Simulation summary

## Sb1 Sc1 Ti1 (#194)
r2SCAN+rVV10 results
mean energy of a set of vacancies: 0.01 eV

## I-43m Li3NbO4(110)/P31c Ge3N4(10-10) stack
r2SCAN+rVV10 results
work of separation: 1.57 J/m²
shortest distance across: 1.77 Å
interface dipole: -1.16 eV

## Br6 Cs1 Pu1 Y1 (#163)
r2SCAN+U results
sizes of spin moments (with spin-orbit coupling, Pu): 5.37 μB
net spin moment (with spin-orbit coupling): 5.86 μB per formula unit

## Ga1 Ni1 Pd1 Sc1 (#216)
r2SCAN results
mean Bader basin volume (Sc): 9.8 Å³
mean Bader basin volume (Ni): 15.2 Å³
mean Bader basin volume (Pd): 19.2 Å³
mean Bader basin volume (Ga): 14.7 Å³

## La4Rh3 (R-3m)
r2SCAN results
interband ε2 (3 eV): 16
interband ε2 (5 eV): 8.6

## ThCr2Si2-type PrNi2As2 (#139)
r2SCAN results
electrons per atom (filled shells, Pr 5d): 2.4
band centre from the Fermi level (filled shells, Pr 5d): -3.04 eV
electrons per atom (filled shells, Ni 3d): 8.9
band centre from the Fermi level (filled shells, Ni 3d): -2.11 eV
electrons per atom (filled shells, As 4s): 1.6
band centre from the Fermi level (filled shells, As 4s): -12.21 eV

## Ag1 Co1 Y3 (#2)
r2SCAN results
elastic constant (C44): 17.6 GPa
elastic constant (C55): 14.5 GPa
elastic constant (C66): 29.6 GPa
elastic constant (C14): 3.3 GPa
elastic constant (C15): 8.5 GPa
elastic constant (C16): 4.1 GPa

## YInCu2O4 (R-3m), 1 + 1 superlattice
PBEsol+U results
hole mass (harmonic mean over directions): 6.356 m_e

## Mg1 Pd4 (#87)
r2SCAN results
states at the Fermi level: 0.99 per eV per atom

## Te1 V2 (#129)
vdW-DF3-opt2 results
formation energy: -0.14 eV/atom

## PtZn2In (P63/mmc)
r2SCAN results
colour CIELAB (L*): 80
colour CIELAB (a*): -1
colour CIELAB (b*): -5
colour CIELAB (C*): 5

## Cd5 Ga1 Mn2 (#55), at the lattice parameters of Mn2Zn5Ga
r2SCAN results
mean distance to the nearest neighbour: 2.621 Å
mean distance from the Cd site to its 12 nearest neighbours: 2.700 Å

## Pu1 Rb1 Se3 Sn1 (#11)
r2SCAN+rVV10 results
electron effective mass: 7.00 m_e

## Ba2 Ca1 In2 P4 (#12)
r2SCAN+rVV10 results
electron effective mass: 0.33 m_e

## marcasite-type RuAs2 (#58)
r2SCAN, harmonic results
lowest optical phonon at Γ (negative if imaginary) by r2SCAN: 134 cm⁻¹
highest phonon at Γ without the LO shift by r2SCAN: 302 cm⁻¹
lowest phonon among the waves that double the cell (negative if imaginary) by r2SCAN: 83 cm⁻¹
most imaginary phonon (negative, or 0 if there is none) by r2SCAN: 0 cm⁻¹
top of the phonon spectrum by r2SCAN: 311 cm⁻¹
mean phonon frequency by r2SCAN: 209 cm⁻¹

## Ge2 S1 Sc6 Te3 (#12)
r2SCAN results
elastic constant (C44): 70.0 GPa
elastic constant (C55): 45.4 GPa
elastic constant (C66): 40.5 GPa
elastic constant (C15): 13.5 GPa
elastic constant (C25): -7.7 GPa
elastic constant (C35): -6.6 GPa

## Ge3Si2C3 (Fmm2)
PBEsol results
lowest optical phonon at the zone centre (negative if imaginary): 163.2 cm⁻¹

## 2H-CuAlO2 (#194), +1.6% isotropic strain within the (10-10) plane
r2SCAN results
lowest optical phonon at the zone centre (negative if imaginary): 83.78 cm⁻¹

## Ag1 F6 Tl2 (#136)
r2SCAN results
nearest neighbours (Tl–F): 2.24 Å
nearest neighbours (Ag–F): 2.34 Å

## F12 Ga1 Na6 (#148)
r2SCAN results
hole mass (in the ab plane): 23 m_e
hole mass (along c): 41 m_e

## Hf6PdSe2 (P-62m)
r2SCAN results
interband ε2 (0.5 eV): 72
interband ε2 (0.75 eV): 51
interband ε2 (1 eV): 34
interband ε2 (1.25 eV): 33
interband ε2 (1.5 eV): 34
interband ε2 (2 eV): 22

## wurtzite BN, -4.5% strain along the [11-20] axis, no transverse cell relaxation
HSE06 results
calculated band gap: 6.23 eV
experiment: unstrained BN (h-BN, P63/mmc): band gap = 6.1 eV

## I-42m Zr3GeO8(001) on top of Fd-3m C(100)
r2SCAN+rVV10 with HSE06 band edges results
valence offset (film less substrate): -2.88 eV
conduction offset (film less substrate): -2.47 eV

## Hg4 Se3 Te1 (#160), -1.2% isotropic strain within the (11-20) plane
Stillinger-Weber (force field) results
lowest optical phonon at the zone centre (negative if imaginary): 28.64 cm⁻¹